Computed values

crystal & functional & remark & barrier height Φ$_{Bp}$ [eV] \\
\hline
largely disordered MoSr on an amorphous HfO$_{2}$ substrate, with 7 O/nm² at the interface & r²SCAN with HSE06 band edges & a learned potential made the glass; doubtful & 4.607 \\